Calculated properties

compound  symmetry  method  remark  result
demicheleite-(Cl) (BiSCl)  Pnma, no. 62  r²SCAN-L  -  unit cell volume (12 atoms) 324.5 Å³
Be2MgSe3  Cc, no. 9  r2SCAN meta-GGA  -  unit cell volume (24 atoms) 477.6 Å³
phenakite-type BeLi2F4  -  vdW-DF3-opt2  -  unit cell volume (hexagonal axes) 1375 Å³; number of formula units Z 18
Cd2ZnS2Se  Imm2  vdW-DF  -  unit cell volume (Z = 2) 320.6 Å³; volume per atom 26.71 Å³
TaCl5  C2/m, no. 12  MACE-MPA-0 (a learned potential that was trained on PBE), at its own relaxed structure and not DFT's  -  unit cell volume (72 atoms) 2454 Å³
Cu3TaAs2I2  Cmm2  GGA-PBEsol  -  unit cell volume 381.8 Å³; number of formula units Z 2
SmHI2  P63/mmc  rev-vdW-DF2  -  unit cell volume (Z = 2) 219.0 Å³
Os2Mn2YLaP4  C222, no. 21  r2SCAN meta-GGA  -  unit cell volume 319.1 Å³; number of atoms in the cell 20
In5NiCo4  P4/mmm, no. 123  r2SCAN meta-GGA  -  unit cell volume (Z = 1) 151.7 Å³; volume per atom 15.17 Å³
MgMo3  Pm-3n, no. 223  PET-OMat-S (machine-learned potential)  -  unit cell volume (8 atoms) 127.5 Å³
Y5GaTe4  P-1  r²SCAN+rVV10  -  unit cell volume (Z = 2) 570.4 Å³; volume per atom 28.52 Å³
ZnCdMg4O6  Pm, no. 6  SevenNet-l3i5 (machine-learned potential)  -  unit cell volume (Z = 1) 190.6 Å³
Zn5Zr  Cmmm, no. 65  HSE06 hybrid DFT  -  unit cell volume (Z = 2) 194.0 Å³; volume per atom 16.17 Å³
NbGa5  P4/mmm  GGA-PBE  -  unit cell volume 104.3 Å³; number of atoms in the cell 6
Ca3CsI6  P-1, no. 2  r²SCAN+rVV10  -  unit cell volume (20 atoms) 856.8 Å³; volume per atom 42.84 Å³
Bi2Cd4O  I4/mmm, no. 139  GGA-PBEsol  -  unit cell volume (14 atoms) 325.5 Å³
Ga3Mg3Li  C2/m, no. 12  r2SCAN meta-GGA  -  unit cell volume (Z = 4) 530.0 Å³
cubic Laves phase Pt2Na  -  vdW-DF3-opt1  -  unit cell volume 422.3 Å³; number of formula units Z 8; volume per atom 17.59 Å³
W5Na3  R32, no. 155  GGA-PBE  -  unit cell volume (hexagonal axes) 450.5 Å³; number of atoms in the cell 24
Ti2CaBaO6  P4/mmm, no. 123  PET-MAD-S 1.6 (machine-learned potential)  -  unit cell volume (10 atoms) 120.7 Å³
half-Heusler BiNiY  F-43m, no. 216  WC  -  unit cell volume (Z = 4) 261.4 Å³
MoHf3C4  Cmmm, no. 65  r²SCAN+rVV10  -  unit cell volume (Z = 2) 188.1 Å³; volume per atom 11.76 Å³
MgNi10Fe14O32  C2/m  r2SCAN meta-GGA  -  unit cell volume (Z = 2) 1146 Å³
Hg3Tl2Se4  C2/c, no. 15  PBE+D3  -  unit cell volume 999.4 Å³; number of formula units Z 4
Fr2PI3Br2  Cm, no. 8  PET-MAD-S 1.6 (machine-learned potential)  -  unit cell volume 717.5 Å³; number of atoms in the cell 16; volume per atom 44.84 Å³
V10NbTa  C2/m, no. 12  PET-OMAD-S (machine-learned potential)  -  unit cell volume 330.1 Å³; number of formula units Z 2
Pb5CdSe6  C2/m  r2SCAN meta-GGA  -  unit cell volume 681.9 Å³; number of atoms in the cell 24
ThCu2Sb2  P-3m1, no. 164  MS1  doubtful: the cell isn't fully relaxed  unit cell volume (5 atoms) 113.2 Å³
TiBa4P4  P-43n, no. 218  HSE06 hybrid DFT  -  unit cell volume (Z = 8) 2298 Å³
RhHgSi2  P4/nmm, no. 129  r2SCAN meta-GGA  -  unit cell volume 131.5 Å³; number of formula units Z 2
CoVSi  F-43m, no. 216  GGA-PBEsol  -  unit cell volume 154.1 Å³; number of formula units Z 4
FeGaGe  Fddd  r2SCAN meta-GGA  -  unit cell volume (Z = 16) 699.8 Å³